| Formula | Space group | System | Theory | Remark | Result |
|---|---|---|---|---|---|
| AgO<sub>2</sub>Rb | Pmmm, #47 | - | SevenNet-l3i5+D3(BJ) (machine-learned potential) | - | min. optical phonon freq. at Γ (imag. as negative) 58.11 cm^-1 |
| F<sub>5</sub>NiY | C2/c, #15 | - | PET-OMat-S (machine-learned potential) | not the ground state | min. optical phonon freq. at Γ (imag. as negative) -52.61 cm^-1 |
| Al<sub>6</sub>MoZr | P4/mmm, #123 | - | r²SCAN | - | absorption cross section per particle volume (C<sub>abs</sub>/V) for a small sphere immersed in water, 400 to 700 nm 7.8 μm²/μm³; absorption cross section per particle volume (C<sub>abs</sub>/V) for a small sphere immersed in water, 700 to 1350 nm 2.7 μm²/μm³ |
| Al<sub>3</sub>Ba<sub>2</sub>Ga<sub>5</sub> | P-4m2, #115 | - | r²SCAN | - | real part of the relative permittivity at 633 nm 3.2; absorptive part ε<sub>2</sub> of the complex permittivity for 633 nm light 29 |
| anti-Ruddlesden-Popper Sr4P2O | I4/mmm | electrons | HSE06 with spin–orbit coupling | - | S (600 K, doping 1e+18 cm⁻³) -452 μV/K; S (600 K, doping 1e+19 cm⁻³) -258 μV/K; S (600 K, doping 1e+20 cm⁻³) -97 μV/K |
| CuGdOS | P4/nmm, #129 | - | r²SCAN | - | E<sub>f</sub> -2.21 eV atom⁻¹ |
| F<sub>6</sub>FeSn | C2/m, #12 | - | r2SCAN+U | - | Fe spin moment magnitude (with SOC) 3.47 μ_B |
| Au<sub>5</sub>BaIn<sub>2</sub> | Pnma, #62 | - | r²SCAN | - | first-neighbor distance r(Au–In) 2.70 Å; first-neighbor distance r(Ba–Au) 3.42 Å |
| Cu<sub>3</sub>EuO<sub>8</sub>Pb<sub>2</sub>Sr<sub>2</sub> | P4/mmm, #123 | - | r²SCAN | has imaginary modes; without LO-TO splitting | top zone-centre optical mode 620 cm^-1 |
| F-43m CdS(110) on I-42d ZnSnAs2(110) | - | - | r2SCAN+rVV10 with HSE06 band edges | - | valence band lineup (CdS measured from ZnSnAs<sub>2</sub>) -1.42 eV; conduction band lineup (CdS measured from ZnSnAs<sub>2</sub>) 0.0508 eV |
| full-Heusler InNi<sub>2</sub>Ti | - | - | PET-OMat-S (machine-learned potential) | - | V/N 14.3 A^3/atom |
| Tb5O4(SeO3)2Cl3 | C2/m | - | r²SCAN | - | mean onsite force constant of the terbium atoms 220 N/m; mean onsite force constant of the selenium atoms 532 N/m; mean onsite force constant of the chlorine atoms 54 N/m; mean onsite force constant of the oxygen atoms 214 N/m |
| Ag<sub>2</sub>BeGeS<sub>4</sub> | I-4, #82 | point defect Sr<sub>Ag</sub>, 2c position, (x, y, z) = (0, 0.5, 0.25) | r2SCAN with HSE06 band edges | further charges may be stable | (+/-) charge transition level above the VBM 2.15 eV; (+/-) charge transition level below the CBM 0.51 eV |
| BaSrAl | I4mm | - | r²SCAN | - | elastic constant C<sub>11</sub> 32.5 GPa; elastic constant C<sub>12</sub> 12.7 GPa; elastic constant C<sub>13</sub> 11.0 GPa; elastic constant C<sub>33</sub> 21.3 GPa; elastic constant C<sub>44</sub> 10.9 GPa; elastic constant C<sub>66</sub> 19.7 GPa |
| AgTe<sub>2</sub>Y | P-42<sub>1</sub>m, #113 | - | r2SCAN with spin–orbit coupling | The undoped crystal's own electrons and holes change the coefficient by 10 μV/K or more up to 10¹⁸ per cm³ at 900 K, and the second set's often at heavier doping and lower temperature too. Those values hang on the gap, and on giving electrons and holes the same relaxation time. r2SCAN usually makes a gap too narrow. HSE06 gives these bands a gap of 1.38 eV | intrinsic S at T = 600 K (DOS scattering model) 333 μV/K; intrinsic S at T = 900 K (DOS scattering model) 236 μV/K |
| Al<sub>5</sub>NbZr<sub>6</sub> | P2/m, #10 | - | r²SCAN | - | calculated bandgap 0.00 eV |
| Cs2GaAlTi2O8 | P21 | interstitial H | the study of a defect (r2SCAN, against HSE06's band edges) | - | defect formation energy (DFE) with E<sub>F</sub> at the center of the band gap, under defect-favoring growth conditions 0.74 eV |
| Hg2Zn2OF6 | Fd-3m | - | r²SCAN | - | elastic constant C<sub>11</sub> 160 GPa; elastic constant C<sub>12</sub> 91.1 GPa; elastic constant C<sub>44</sub> 26.6 GPa |
| FO<sub>3</sub>SbZn | Pca2<sub>1</sub>, #29 | - | r2SCAN+rVV10 | - | bulk elastic modulus 149 GPa |
| Mg2InWO6 | P1 | - | r2SCAN+U | - | EFG tensor eigenvalue V<sub>zz</sub> for In 7.65 ×10²¹ V/m²; EFG asymmetry parameter η at the In site 0.32; magnitude of e²qQ/h at the In site 143 MHz; highest pure quadrupole resonance frequency of indium 23.6 MHz; EFG tensor eigenvalue V<sub>zz</sub> for W 14.7 ×10²¹ V/m²; EFG asymmetry parameter η at the W site 0.12 |
| MgI2·2H2O | C2/m | - | r2SCAN+rVV10 shifted to the HSE06 gap | - | direct optical absorption onset E<sub>onset</sub> at 1 μm⁻¹ 5.09 eV; calculated excess of the optical onset over the energy gap 0.17 eV; direct optical absorption onset E<sub>onset</sub> at 10 μm⁻¹ 5.79 eV; 589 nm absorption coefficient due to k-conserving transitions 0.00 per μm; photovoltaic efficiency limit of a 0.5 μm film from direct optical transitions 0.0 % |
| C<sub>2</sub>Ca | I4/mmm, #139 | - | r²SCAN | - | frequency of the strongest IR mode 232 cm^-1; maximum IR mode intensity 701 km/mol; total IR intensity 974 km/mol; ω<sub>LO</sub>,max 404 cm^-1 |
| NaYGeCl6 | P-31c | - | r2SCAN with spin–orbit coupling | - | r2SCAN+SOC band gap 4.53 eV |
| PbBrF(001) (P4/nmm) grown on PbS(100) (Fm-3m) | - | - | r2SCAN+rVV10 | - | ideal work of separation 0.334 J m⁻²; minimum atom–atom distance between film and substrate 3.28 Å; interfacial dipole shift -0.208 eV |